r²SCAN+U run on K2CoWO2(PO4)2 (space group No. 92) finished: 11 component of the elastic stiffness tensor in Voigt notation = 119 GPa, 12 component of the elastic stiffness tensor in Voigt notation = 53.5 GPa, 13 component of the elastic stiffness tensor in Voigt notation = 51.5 GPa, 33 component of the elastic stiffness tensor in Voigt notation = 145 GPa, 44 component of the elastic stiffness tensor in Voigt notation = 46.5 GPa, 66 component of the elastic stiffness tensor in Voigt notation = 47.4 GPa
r²SCAN+rVV10 run on InSiS3 (space group No. 12) finished: 44 component of the elastic stiffness tensor in Voigt notation = 16.5 GPa, 55 component of the elastic stiffness tensor in Voigt notation = 18.5 GPa, 66 component of the elastic stiffness tensor in Voigt notation = 15.1 GPa, 15 component of the elastic stiffness tensor in Voigt notation = -14.9 GPa, 25 component of the elastic stiffness tensor in Voigt notation = -8.0 GPa, 35 component of the elastic stiffness tensor in Voigt notation = 3.1 GPa